Computed values

Compound	Theory	Remark	Result
Fm-3m CaF2(110) on Ia-3 Y2O3(110)	r²SCAN+rVV10 with HSE06 band edges	-	valence band lineup (CaF$_{2}$ measured from Y$_{2}$O$_{3}$) -2.95 eV; conduction band lineup (CaF$_{2}$ measured from Y$_{2}$O$_{3}$) 0.865 eV
film of InGaAs$_{2}$(112) [zincblende (110)] on AlGaAs$_{2}$(100) [zincblende (110)], coincidence cell 3	HSE06	not checked against measurements	valence band lineup (InGaAs$_{2}$ measured from AlGaAs$_{2}$) 0.39 eV; conduction band lineup (InGaAs$_{2}$ measured from AlGaAs$_{2}$) -0.79 eV
film of Ag$_{2}$O$_{3}$(110) on CaAgAs(10$\bar{1}$0)	r²SCAN+rVV10 with HSE06 band edges	-	valence band lineup (Ag$_{2}$O$_{3}$ measured from CaAgAs) -1.87 eV
film of SiC(110) [F$\bar{4}$3m] on CaPdF$_{6}$(12$\bar{3}$2)	r²SCAN+rVV10 with HSE06 band edges	-	valence band lineup (SiC measured from CaPdF$_{6}$) 2.41 eV; conduction band lineup (SiC measured from CaPdF$_{6}$) 0.20 eV
film of BaAu$_{2}$O$_{4}$(112) on GaP(110)	r²SCAN+rVV10 with HSE06 band edges	-	valence band lineup (BaAu$_{2}$O$_{4}$ measured from GaP) -0.91 eV; conduction band lineup (BaAu$_{2}$O$_{4}$ measured from GaP) -0.11 eV
film of OsP$_{2}$(101) on Cu$_{2}$CdSiTe$_{4}$(001)	r²SCAN+rVV10 with HSE06 band edges	-	valence band lineup (OsP$_{2}$ measured from Cu$_{2}$CdSiTe$_{4}$) -0.219 eV; conduction band lineup (OsP$_{2}$ measured from Cu$_{2}$CdSiTe$_{4}$) 0.0179 eV
film of Sr$_{2}$Ta$_{2}$O$_{7}$(010) on MgO(100)	r²SCAN+rVV10 with HSE06 band edges	-	valence band lineup (Sr$_{2}$Ta$_{2}$O$_{7}$ measured from MgO) -1.52 eV; conduction band lineup (Sr$_{2}$Ta$_{2}$O$_{7}$ measured from MgO) -3.86 eV
film of ZnGeAs$_{2}$(110) on CdSnP$_{2}$(110)	r²SCAN+rVV10	not checked against measurements	valence band lineup (ZnGeAs$_{2}$ measured from CdSnP$_{2}$) 0.41 eV; conduction band lineup (ZnGeAs$_{2}$ measured from CdSnP$_{2}$) 0.18 eV
film of tetragonal BaTiO$_{3}$(100) on CoAl$_{2}$O$_{4}$(100)	r²SCAN+rVV10 with HSE06 band edges	-	valence band lineup (BaTiO$_{3}$ measured from CoAl$_{2}$O$_{4}$) 0.716 eV; conduction band lineup (BaTiO$_{3}$ measured from CoAl$_{2}$O$_{4}$) -1.09 eV
film of LiCl(100) on LaAsTe(001)	r²SCAN+rVV10 with HSE06 band edges	-	valence band lineup (LiCl measured from LaAsTe) -3.98 eV; conduction band lineup (LiCl measured from LaAsTe) 3.46 eV
film of t-ZrO$_{2}$(100) on LiBr(100)	r²SCAN+rVV10 with HSE06 band edges	-	valence band lineup (ZrO$_{2}$ measured from LiBr) -0.855 eV; conduction band lineup (ZrO$_{2}$ measured from LiBr) -1.30 eV
film of ZnSiAs$_{2}$(100) on Si$_{3}$Ge(110) [diamond structure (100)], coincidence cell 3	r²SCAN+rVV10 with dielectric-dependent hybrid r²SCAN band edges	not checked against measurements	valence band lineup (ZnSiAs$_{2}$ measured from Si$_{3}$Ge) -0.02 eV; conduction band lineup (ZnSiAs$_{2}$ measured from Si$_{3}$Ge) 0.95 eV